Calculated properties

Within GGA-PBEsol, orthorhombic GaAl$_{2}$N$_{3}$ in Cmc2$_{1}$ is found to have a unit-cell volume (24 atoms) of 258.3 Å³.